{"compound": "YAu3", "space_group": "Pmmn", "method": "r²SCAN0", "unit cell volume [Å³]": 158.0, "number of formula units Z": 2}
{"compound": "Lu₃Si₂N₃O₄", "space_group": "I4̄m2, #119", "method": "DFT (PBEsol)", "cell volume (Z = 2) [Å³]": 241.3}
{"compound": "SrSc₂InGe (strontium scandium indium germanide)", "space_group": "I4mm, #107", "method": "DFT (PBEsol)", "cell volume (Z = 2) [Å³]": 257.5, "volume per atom [Å³]": 25.75}
{"compound": "KHf₂Te₆ (potassium hafnium telluride)", "space_group": "Amm2, #38", "method": "r²SCAN+rVV10", "cell volume (Z = 2) [Å³]": 558.4}
{"compound": "Cs₂CaTeS", "space_group": "Ima2, #46", "method": "OFR2", "cell volume (20 atoms) [Å³]": 846.7}
{"compound": "R8 germanium", "space_group": "R3̄, #148", "method": "GFN1-xTB (tight binding)", "unit cell volume (hexagonal axes, 24 atoms) [Å³]": 538.3}
{"compound": "Cd₄S₃Te", "space_group": "C2/m, #12", "method": "DFT (PBEsol)", "unit-cell volume [Å³]": 346.4, "number of formula units Z": 2, "volume per atom [Å³]": 21.65}
{"compound": "Rb₂AsF₅", "space_group": "I4mm, #107", "method": "HSE06 hybrid DFT", "volume of the unit cell (Z = 2) [Å³]": 324.5}
{"compound": "intermetallic Ta₃Al₃Bi₄", "space_group": "P6/mmm, #191", "method": "r²SCAN+rVV10", "cell volume (Z = 1) [Å³]": 253.1}
{"compound": "Cs3W2Br9", "space_group": "R3m", "method": "r²SCAN+rVV10", "cell volume V (hexagonal axes, 42 atoms) [Å³]": 1396}
{"compound": "YZr₂TaO₈ (yttrium zirconium tantalum oxide)", "space_group": "Fmm2, #42", "method": "r2SCAN meta-GGA", "volume of the unit cell (48 atoms) [Å³]": 566.9}
{"compound": "MgTe2", "space_group": "R-3m", "method": "r2SCAN meta-GGA", "conventional cell volume (hexagonal axes, Z = 3) [Å³]": 296.4, "volume per atom [Å³]": 32.94}
{"compound": "Ba₅Co₅O₁₄ (barium cobalt oxide)", "space_group": "P3̄m1, #164", "method": "r²SCAN+rVV10", "cell volume V (Z = 1) [Å³]": 322.3, "volume per atom [Å³]": 13.43}
{"compound": "PrCo4B", "space_group": "P6/mmm", "method": "r2SCAN meta-GGA", "cell volume (12 atoms) [Å³]": 155.9}
{"compound": "SiGeC₄N₈", "space_group": "P4̄3m, #215", "method": "MS0", "cell volume [Å³]": 304.3, "number of formula units Z": 1}
{"compound": "intermetallic MgZrPd₂", "space_group": "P4/mmm, #123", "method": "r2SCAN meta-GGA", "unit cell volume [Å³]": 69.62, "number of atoms in the cell": 4}
{"compound": "CaMgSbH", "space_group": "P4/nmm, #129", "method": "LDA+SOC", "unit-cell volume (8 atoms) [Å³]": 155.6, "volume per atom [Å³]": 19.45}
{"compound": "HgCdSTe", "space_group": "R3m, #160", "method": "MACE-MPA-0 (machine-learned potential)", "unit cell volume (hexagonal axes) [Å³]": 762.1, "number of atoms in the cell": 24, "volume per atom [Å³]": 31.76}
{"compound": "HfTaRh6", "space_group": "P4/mmm", "method": "r2SCAN meta-GGA", "unit cell volume (Z = 1) [Å³]": 117.6, "volume per atom [Å³]": 14.70}
{"compound": "BiInSe3", "space_group": "P21/m", "method": "HSE06 hybrid DFT", "unit cell volume [Å³]": 288.5, "number of formula units Z": 2}
{"compound": "Sn2GeSiO8", "space_group": "C2/m", "method": "DFT (PBEsol)", "cell volume V [Å³]": 248.1, "number of formula units Z": 2, "volume per atom [Å³]": 10.34}
{"compound": "BaAs₂Bi", "space_group": "C2/m, #12", "method": "DFT-LDA", "unit-cell volume [Å³]": 468.6, "number of atoms in the cell": 16}
{"compound": "TlDy4In3Se8", "space_group": "R-3m", "method": "r²SCAN+rVV10", "unit cell volume (hexagonal axes) [Å³]": 1343, "number of atoms in the cell": 48}
{"compound": "YOs3B2", "space_group": "P6/mmm", "method": "DFT (PBEsol)", "conventional cell volume [Å³]": 78.83, "number of formula units Z": 1}
{"compound": "Rb₂CdO₂ (rubidium cadmium oxide)", "space_group": "Pbcn, #60", "method": "r2SCAN meta-GGA", "cell volume V (Z = 4) [Å³]": 426.9, "volume per atom [Å³]": 21.35}
{"compound": "Co₂NiGe₂ (cobalt nickel germanide)", "space_group": "Pmma, #51", "method": "r2SCAN meta-GGA", "unit cell volume [Å³]": 122.7, "number of atoms in the cell": 10}
{"compound": "Bi₂FeO₅ (bismuth iron oxide)", "space_group": "Pmc2₁, #26", "method": "r²SCAN+U", "unit cell volume (32 atoms) [Å³]": 465.3}
{"compound": "Na₅Ca₇Co₄N₁₂ (sodium calcium cobalt nitride)", "space_group": "Pm, #6", "method": "r2SCAN meta-GGA", "unit-cell volume [Å³]": 417.2, "number of atoms in the cell": 28, "volume per atom [Å³]": 14.90}
{"compound": "Sc₄CSeS₂", "space_group": "P2/m, #10", "method": "DFT (PBEsol)", "unit cell volume [Å³]": 133.0, "number of formula units Z": 1}
{"compound": "intermetallic Nb₅Mn₄Rh", "space_group": "P4/mmm, #123", "method": "DFT-LDA", "unit cell volume (Z = 1) [Å³]": 138.8, "volume per atom [Å³]": 13.88}
{"compound": "Mg₄ZnSe₅ (magnesium zinc selenide)", "space_group": "R3m, #160", "method": "r2SCAN meta-GGA", "conventional cell volume (hexagonal axes) [Å³]": 766.5, "number of formula units Z": 3}
{"compound": "Tb₃ZrAs₄ (terbium zirconium arsenide)", "space_group": "Cmmm, #65", "method": "HSE06 hybrid DFT", "unit-cell volume [Å³]": 375.6, "number of atoms in the cell": 16}